Simulation summary

Crystal & Space group & Method & Volume of the conventional unit cell [Å³] & Number of atoms in the cell & Volume per atom [Å³] \\
\hline
In3 Nb12 Ta1 & Pmmm, #47 & r2SCAN & 297.6 & 16 & 18.60 \\